Computed values

DFT (r2SCAN) run on Ba2Pd4ZnGa3 [No. 115] finished: DOS at the Fermi level = 0.50 per eV per atom
hybrid DFT (HSE06) run on (110) La11Y5O24 surface [No. 5], La3O4 termination above LaO2, from the bulk band edges finished: E_vac − E_CBM = 0.1 eV
DFT (r2SCAN) run on Mn2RuRh [No. 123] finished: width of the hyperbolic frequency range = 0.00 eV, average imaginary part of the interband relative permittivity (800–2500 nm) = 57
r²SCANh run on PbTiO3 [R3m] finished: computed lowest direct bandgap = 3.46 eV, bandgap calculated with spin–orbit coupling (SOC) = 3.30 eV, volumetric mass density = 8.09 g/cc; vs expt.: PbTiO3 (macedonite, tetragonal perovskite, P4mm): density 7.82 g/cm³
HSEsol run on AlBN2 [No. 6] finished: computed smallest valence-to-conduction band gap at the same k-point = 4.425 eV
DFT (r2SCAN) run on Fe2CoSi [No. 47] finished: reflectivity at 450 nm = 50 %, reflectivity at 550 nm = 52 %, reflectivity at 633 nm = 56 %, reflectivity at 650 nm = 56 %
vdW-DF-cx run on CaLa2CoNi [No. 6] finished: electronic density of states near the Fermi level (within about 0.4 eV) = 1.035 states/eV per atom
r²SCAN+rVV10 with HSE06 band edges run on P6/mmm ThNi2(10-10) on Pm-3m SrTiO3(100) (remark: this method failed a lab check: a barrier's change between two metals on one substrate) finished: n-type barrier height = 0.184 eV, p-type barrier height = 3.15 eV
hybrid DFT (HSE06) run on Cu3AgPb2Te6 [P1], +1.5% uniaxial strain along [001] finished: electronic density of states near the Fermi level (within about 0.4 eV) = 0.196 states/eV per atom, total energy per atom referenced to zero strain = 1.077 meV atom⁻¹, uniaxial stress (tension positive) = 0.746 GPa
DFT (r2SCAN) run on KEuPdO3 [No. 12] finished: root-mean-square displacement of K along one axis at 0 K = 0.058 Å, root-mean-square displacement of Eu along one axis at 0 K = 0.033 Å, root-mean-square displacement of Pd along one axis at 0 K = 0.033 Å, root-mean-square displacement of O along one axis at 0 K = 0.061 Å
r²SCAN+rVV10 run on CsY21B28Cl14 [No. 147] finished: volume per atom = 18 Å^3/atom
r²SCAN+U run on (110) Co2(OH)3Cl surface [No. 12], a half-occupied layer of Co termination above H finished: E_surf = 0.8 J/m²